DFT results

Calculations on Al₁₁GaMg₁₇(001) (space group Cm) (outermost layer half a plane of Mg, subsurface 2 Mg, 2 Al, Mg, 2 Mg, Mg and 3 Al) with r2SCAN yield a work function of 3.62 eV. With r2SCAN+rVV10, we obtain for BiLa₂(110) (space group I4/mmm) (outermost layer half a plane of La, subsurface LaBi) a work function of 3.07 eV. Calculations on InY₃O(100) (space group Pm3̄m) (outermost layer YIn, subsurface Y₂O) with r2SCAN yield a work function of 2.95 eV. With r2SCAN, we obtain for Al₄W(001) (space group Cm) (outermost layer W, subsurface 2 Al) a work function of 3.80 eV. Calculations on the (0001) surface of Cu2Sn3 (space group R-3c) (7.9 Å film) with HISS yield a work function of 3.92 eV. With PBEsol, we obtain for Cu₃Ag(110) (space group P4/mmm) (d_slab = 3.8 Å) a work function of 4.71 eV. With r2SCAN+rVV10, we obtain for Zr₂As(112) (space group I4/mmm) a work function of 3.76 eV. With r2SCAN, we obtain for PtAs₂(100) (space group Pa3̄) (outermost layer As, subsurface Pt) a work function of 5.12 eV. Calculations on Ti₂Nb₃TaC₆(110) (space group C2/m) (d_slab = 8.9 Å) with r2SCAN yield a work function of 3.58 eV. Calculations on the (100) surface of La3Nb8O24 (space group C2/m) (ending in O over O and Nb2O2) with r2SCAN yield a work function of 3.36 eV. With r2SCAN, we obtain for a (100)-cut slab of PdMgSr (around 8 angstroms thick, outermost palladium swapped out for silicon) a work function of 3.67 eV. Calculations on Pd₂DySi₂(101) (space group I4/mmm) (outermost layer half a plane of Dy, subsurface Pd) with r2SCAN yield a work function of 3.48 eV. Calculations on AgLa₂Si₂(010) (space group C2/m) (outermost layer AgLa2Si2, subsurface AgLa2Si2) with r2SCAN yield a work function of 3.37 eV. With r2SCAN, we obtain for Fe₄TbP₁₂(211) (space group Im3̄) (outermost layer P, subsurface TbFe₂) a work function of 4.07 eV. With r2SCAN, we obtain for the (001) surface of FeCo3 (space group P4/mmm) (ending in Co over Co and Fe) a work function of 4.42 eV. With PBEsol, we obtain for the (111) surface of Mn8N (space group Fm-3m) (4.1 Å film) (remark: doubtful) a work function of 5.24 eV. With r2SCAN, we obtain for InPdMg₂(001) (space group P4/mmm) (outermost layer In, subsurface Mg) a work function of 4.18 eV. Calculations on Ni₄ScP₃(113) (space group P4/mmm) (spin polarization neglected) with r2SCAN yield a work function of 4.25 eV. With HSE06, we obtain for a (010)-cut slab of AgNiSe₃ (around 12 Å in thickness, indices relative to the ordered structure's axes, outermost Se exchanged for Te) a work function of 4.97 eV. Calculations on the (001) surface of Sc2Rh4InAl (space group P4/mmm) (ending in 2 Rh over ScAl) with r2SCAN yield a work function of 3.99 eV. Calculations on Ga₃In₂O₇(0001) (space group P6₃/mmc) with r2SCAN yield a work function of 3.25 eV. Calculations on the (110) surface of LaPd4Pt2 (space group I4/mmm) (ending in Pd over 2 Pt) with r2SCAN yield a work function of 5.38 eV. With HSE06, we obtain for a (111) film of K2TcCl6 (about 11 Å thick, with Ag for the outermost K) a work function of 6.62 eV. Calculations on Nb₁₀Ge₇(101̄1) (space group P3̄1m) with r2SCAN yield a work function of 3.89 eV.